* bilayer with Bi2Se3 on top of PbI2: r2SCAN+rVV10 interface binding energy 10.25 meV Å⁻², van der Waals gap 3.563 angstrom
* bilayer with WSeS on top of HfSSe: r2SCAN+rVV10 interface binding energy 15.64 meV Å⁻², van der Waals gap 3.456 angstrom, interfacial dipole step ΔV -0.017 eV